Simulation summary

orthorhombic Ca$_3$As$_4$ (Fdd2) / r2SCAN+rVV10 / average on-site force constant of Ca 73 N/m / average on-site force constant of As 101 N/m